First-principles data

[r²SCAN] Gd4Ni2Zn3 (space group P2/m, monoclinic): ħω_p = 2.30 eV, Fermi velocity v_F (rms) = 2.73 ×10⁵ m/s, electrical resistivity times electron MFP = 28.1 ×10⁻¹⁶ Ω m², lowest Drude plasma frequency = 2.10 eV, maximum plasma frequency = 2.51 eV, resistivity scaling figure of merit ρλ for the best axis = 26.2 ×10⁻¹⁶ Ω m²
[r²SCAN] MgZnRhO4 (space group Imma, orthorhombic): ħω_p = 0.34 eV, Fermi velocity v_F (rms) = 0.73 ×10⁵ m/s, electrical resistivity times electron MFP = 349 ×10⁻¹⁶ Ω m², lowest Drude plasma frequency = 0.28 eV, maximum plasma frequency = 0.41 eV, resistivity scaling figure of merit ρλ for the best axis = 245 ×10⁻¹⁶ Ω m²
[r²SCAN] Rh2Te (space group P-62m, hexagonal): ħω_p = 2.43 eV, Fermi velocity v_F (rms) = 3.09 ×10⁵ m/s, electrical resistivity times electron MFP = 27.3 ×10⁻¹⁶ Ω m², lowest Drude plasma frequency = 2.41 eV, maximum plasma frequency = 2.46 eV, resistivity scaling figure of merit ρλ for the best axis = 24.6 ×10⁻¹⁶ Ω m²
[r²SCAN] Sr6Pd5 (space group Immm, orthorhombic): ħω_p = 2.27 eV, Fermi velocity v_F (rms) = 4.24 ×10⁵ m/s, electrical resistivity times electron MFP = 45.7 ×10⁻¹⁶ Ω m², lowest Drude plasma frequency = 2.15 eV, maximum plasma frequency = 2.40 eV, resistivity scaling figure of merit ρλ for the best axis = 41.3 ×10⁻¹⁶ Ω m²
[r2SCAN+rVV10] YbSe4Br6 (space group P-1, triclinic): ħω_p = 0.53 eV, Fermi velocity v_F (rms) = 0.84 ×10⁵ m/s, electrical resistivity times electron MFP = 168 ×10⁻¹⁶ Ω m², lowest Drude plasma frequency = 0.25 eV, maximum plasma frequency = 0.79 eV, resistivity scaling figure of merit ρλ for the best axis = 82.8 ×10⁻¹⁶ Ω m²
[r2SCAN+U] Pu2HCl3 (space group C2/m, monoclinic): ħω_p = 0.46 eV, Fermi velocity v_F (rms) = 0.53 ×10⁵ m/s, electrical resistivity times electron MFP = 134 ×10⁻¹⁶ Ω m², lowest Drude plasma frequency = 0.28 eV, maximum plasma frequency = 0.63 eV, resistivity scaling figure of merit ρλ for the best axis = 72.8 ×10⁻¹⁶ Ω m²
[r²SCAN] LiLuSn (space group P6_3mc, hexagonal): ħω_p = 2.10 eV, Fermi velocity v_F (rms) = 4.50 ×10⁵ m/s, electrical resistivity times electron MFP = 53.2 ×10⁻¹⁶ Ω m², lowest Drude plasma frequency = 1.84 eV, maximum plasma frequency = 2.21 eV, resistivity scaling figure of merit ρλ for the best axis = 50.1 ×10⁻¹⁶ Ω m²
[r²SCAN] Ca6PdPt5 (space group Cmmm, orthorhombic): ħω_p = 3.20 eV, Fermi velocity v_F (rms) = 6.06 ×10⁵ m/s, electrical resistivity times electron MFP = 31.5 ×10⁻¹⁶ Ω m², lowest Drude plasma frequency = 2.97 eV, maximum plasma frequency = 3.34 eV, resistivity scaling figure of merit ρλ for the best axis = 29.9 ×10⁻¹⁶ Ω m²
[r²SCAN] C14 WFe2: ħω_p = 2.88 eV, Fermi velocity v_F (rms) = 2.49 ×10⁵ m/s, electrical resistivity times electron MFP = 15.6 ×10⁻¹⁶ Ω m², lowest Drude plasma frequency = 2.86 eV, maximum plasma frequency = 2.94 eV, resistivity scaling figure of merit ρλ for the best axis = 14.1 ×10⁻¹⁶ Ω m²
[r²SCAN] PdIrSbO6 (space group P-31c): ħω_p = 1.34 eV, Fermi velocity v_F (rms) = 1.93 ×10⁵ m/s, electrical resistivity times electron MFP = 56.7 ×10⁻¹⁶ Ω m², lowest Drude plasma frequency = 1.19 eV, maximum plasma frequency = 1.41 eV, resistivity scaling figure of merit ρλ for the best axis = 51.9 ×10⁻¹⁶ Ω m²
[r²SCAN] Y2IrAuAl4 (space group Amm2, orthorhombic): ħω_p = 3.73 eV, Fermi velocity v_F (rms) = 5.45 ×10⁵ m/s, electrical resistivity times electron MFP = 20.7 ×10⁻¹⁶ Ω m², lowest Drude plasma frequency = 2.48 eV, maximum plasma frequency = 4.91 eV, resistivity scaling figure of merit ρλ for the best axis = 12.4 ×10⁻¹⁶ Ω m²
[r²SCAN] Hf3Zr7Ga3Sb3 (space group P-62m, hexagonal): ħω_p = 2.36 eV, Fermi velocity v_F (rms) = 3.17 ×10⁵ m/s, electrical resistivity times electron MFP = 29.7 ×10⁻¹⁶ Ω m², lowest Drude plasma frequency = 2.08 eV, maximum plasma frequency = 2.84 eV, resistivity scaling figure of merit ρλ for the best axis = 22.5 ×10⁻¹⁶ Ω m²
[r²SCAN] La3RhZn (space group C2/m, monoclinic): ħω_p = 2.23 eV, Fermi velocity v_F (rms) = 2.75 ×10⁵ m/s, electrical resistivity times electron MFP = 29.5 ×10⁻¹⁶ Ω m², lowest Drude plasma frequency = 1.93 eV, maximum plasma frequency = 2.62 eV, resistivity scaling figure of merit ρλ for the best axis = 22.0 ×10⁻¹⁶ Ω m²
[r²SCAN] Ba6Pt2S (space group R-3, rhombohedral): ħω_p = 2.07 eV, Fermi velocity v_F (rms) = 3.23 ×10⁵ m/s, electrical resistivity times electron MFP = 38.5 ×10⁻¹⁶ Ω m², lowest Drude plasma frequency = 1.99 eV, maximum plasma frequency = 2.10 eV, resistivity scaling figure of merit ρλ for the best axis = 36.9 ×10⁻¹⁶ Ω m²
[r²SCAN] Ce2YbPdPt2Sn3 (space group Amm2, orthorhombic): ħω_p = 1.56 eV, Fermi velocity v_F (rms) = 1.35 ×10⁵ m/s, electrical resistivity times electron MFP = 38.0 ×10⁻¹⁶ Ω m², lowest Drude plasma frequency = 1.23 eV, maximum plasma frequency = 1.92 eV, resistivity scaling figure of merit ρλ for the best axis = 27.1 ×10⁻¹⁶ Ω m²
[r²SCAN] Ti2Ta2Rh (space group I4/mmm, tetragonal): ħω_p = 5.31 eV, Fermi velocity v_F (rms) = 4.29 ×10⁵ m/s, electrical resistivity times electron MFP = 7.89 ×10⁻¹⁶ Ω m², lowest Drude plasma frequency = 3.05 eV, maximum plasma frequency = 6.13 eV, resistivity scaling figure of merit ρλ for the best axis = 5.96 ×10⁻¹⁶ Ω m²
[r²SCAN] SrPtZn (space group P4/nmm, tetragonal): ħω_p = 3.38 eV, Fermi velocity v_F (rms) = 6.70 ×10⁵ m/s, electrical resistivity times electron MFP = 30.4 ×10⁻¹⁶ Ω m², lowest Drude plasma frequency = 1.92 eV, maximum plasma frequency = 3.91 eV, resistivity scaling figure of merit ρλ for the best axis = 23.6 ×10⁻¹⁶ Ω m²
[r²SCAN] BaMg3Au (space group P21/m): ħω_p = 3.73 eV, Fermi velocity v_F (rms) = 5.60 ×10⁵ m/s, electrical resistivity times electron MFP = 21.1 ×10⁻¹⁶ Ω m², lowest Drude plasma frequency = 3.56 eV, maximum plasma frequency = 3.94 eV, resistivity scaling figure of merit ρλ for the best axis = 19.9 ×10⁻¹⁶ Ω m²
[r²SCAN] VFeCo2 (space group R-3m, rhombohedral): ħω_p = 3.02 eV, Fermi velocity v_F (rms) = 2.26 ×10⁵ m/s, electrical resistivity times electron MFP = 15.1 ×10⁻¹⁶ Ω m², lowest Drude plasma frequency = 3.02 eV, maximum plasma frequency = 3.04 eV, resistivity scaling figure of merit ρλ for the best axis = 14.3 ×10⁻¹⁶ Ω m²
[r2SCAN+rVV10] NbTeSe (space group P3m1, trigonal): ħω_p = 3.72 eV, Fermi velocity v_F (rms) = 4.26 ×10⁵ m/s, electrical resistivity times electron MFP = 15.9 ×10⁻¹⁶ Ω m², lowest Drude plasma frequency = 2.32 eV, maximum plasma frequency = 4.25 eV, resistivity scaling figure of merit ρλ for the best axis = 12.6 ×10⁻¹⁶ Ω m²
[r²SCAN] ordered Ba0.5Ca0.5AuGe (space group P-3m1, trigonal): ħω_p = 3.42 eV, Fermi velocity v_F (rms) = 5.03 ×10⁵ m/s, electrical resistivity times electron MFP = 22.5 ×10⁻¹⁶ Ω m², lowest Drude plasma frequency = 3.01 eV, maximum plasma frequency = 3.61 eV, resistivity scaling figure of merit ρλ for the best axis = 20.9 ×10⁻¹⁶ Ω m²
[r²SCAN] VGa (space group P4/mmm): ħω_p = 4.46 eV, Fermi velocity v_F (rms) = 4.65 ×10⁵ m/s, electrical resistivity times electron MFP = 12.4 ×10⁻¹⁶ Ω m², lowest Drude plasma frequency = 4.12 eV, maximum plasma frequency = 5.08 eV, resistivity scaling figure of merit ρλ for the best axis = 9.67 ×10⁻¹⁶ Ω m²
[r²SCAN] Li2Nd2Ge3 (space group Cmcm): ħω_p = 1.97 eV, Fermi velocity v_F (rms) = 4.29 ×10⁵ m/s, electrical resistivity times electron MFP = 59.4 ×10⁻¹⁶ Ω m², lowest Drude plasma frequency = 1.38 eV, maximum plasma frequency = 2.26 eV, resistivity scaling figure of merit ρλ for the best axis = 44.6 ×10⁻¹⁶ Ω m²
[r²SCAN] Y4SiS3 (space group I4/mmm): ħω_p = 4.47 eV, Fermi velocity v_F (rms) = 7.38 ×10⁵ m/s, electrical resistivity times electron MFP = 18.9 ×10⁻¹⁶ Ω m², lowest Drude plasma frequency = 3.93 eV, maximum plasma frequency = 4.72 eV, resistivity scaling figure of merit ρλ for the best axis = 17.2 ×10⁻¹⁶ Ω m²
[r²SCAN] CuInGa5 (space group P4/mmm, tetragonal): ħω_p = 9.02 eV, Fermi velocity v_F (rms) = 12.3 ×10⁵ m/s, electrical resistivity times electron MFP = 7.82 ×10⁻¹⁶ Ω m², lowest Drude plasma frequency = 8.57 eV, maximum plasma frequency = 9.24 eV, resistivity scaling figure of merit ρλ for the best axis = 7.46 ×10⁻¹⁶ Ω m²
[r²SCAN] Ba2RhPtSn4 (space group Amm2, orthorhombic): ħω_p = 4.04 eV, Fermi velocity v_F (rms) = 6.48 ×10⁵ m/s, electrical resistivity times electron MFP = 20.2 ×10⁻¹⁶ Ω m², lowest Drude plasma frequency = 3.15 eV, maximum plasma frequency = 4.56 eV, resistivity scaling figure of merit ρλ for the best axis = 16.4 ×10⁻¹⁶ Ω m²
[r²SCAN] CuAu6Ga2 (space group C2/m, monoclinic): ħω_p = 7.15 eV, Fermi velocity v_F (rms) = 10.6 ×10⁵ m/s, electrical resistivity times electron MFP = 10.6 ×10⁻¹⁶ Ω m², lowest Drude plasma frequency = 6.89 eV, maximum plasma frequency = 7.41 eV, resistivity scaling figure of merit ρλ for the best axis = 9.86 ×10⁻¹⁶ Ω m²
[r²SCAN] Ba2NiZnN (space group P4/mmm, tetragonal): ħω_p = 2.64 eV, Fermi velocity v_F (rms) = 3.66 ×10⁵ m/s, electrical resistivity times electron MFP = 28.9 ×10⁻¹⁶ Ω m², lowest Drude plasma frequency = 2.56 eV, maximum plasma frequency = 2.80 eV, resistivity scaling figure of merit ρλ for the best axis = 22.3 ×10⁻¹⁶ Ω m²
[r2SCAN+rVV10] Ca2Ni (space group C2/m, monoclinic): ħω_p = 2.91 eV, Fermi velocity v_F (rms) = 3.98 ×10⁵ m/s, electrical resistivity times electron MFP = 25.5 ×10⁻¹⁶ Ω m², lowest Drude plasma frequency = 2.56 eV, maximum plasma frequency = 3.22 eV, resistivity scaling figure of merit ρλ for the best axis = 22.0 ×10⁻¹⁶ Ω m²
[r²SCAN] NbV2Co9 (space group P4/mmm, tetragonal): ħω_p = 3.57 eV, Fermi velocity v_F (rms) = 3.13 ×10⁵ m/s, electrical resistivity times electron MFP = 13.8 ×10⁻¹⁶ Ω m², lowest Drude plasma frequency = 2.67 eV, maximum plasma frequency = 3.95 eV, resistivity scaling figure of merit ρλ for the best axis = 10.9 ×10⁻¹⁶ Ω m²
[r2SCAN+rVV10] Ba2CuAsP (space group Cmc2_1, orthorhombic): ħω_p = 2.04 eV, Fermi velocity v_F (rms) = 3.02 ×10⁵ m/s, electrical resistivity times electron MFP = 38.9 ×10⁻¹⁶ Ω m², lowest Drude plasma frequency = 0.65 eV, maximum plasma frequency = 3.29 eV, resistivity scaling figure of merit ρλ for the best axis = 16.6 ×10⁻¹⁶ Ω m²
[r²SCAN] HfZr4N (space group C2/c, monoclinic): ħω_p = 2.10 eV, Fermi velocity v_F (rms) = 2.41 ×10⁵ m/s, electrical resistivity times electron MFP = 28.5 ×10⁻¹⁶ Ω m², lowest Drude plasma frequency = 1.65 eV, maximum plasma frequency = 2.46 eV, resistivity scaling figure of merit ρλ for the best axis = 20.3 ×10⁻¹⁶ Ω m²